{"compound": "triclinic Ag2Zn2AlGaSe6", "space_group": "P1", "system": "-4.5% uniaxial strain along [010]", "method": "DFT (PBEsol)", "calculated band gap [eV]": 0.27}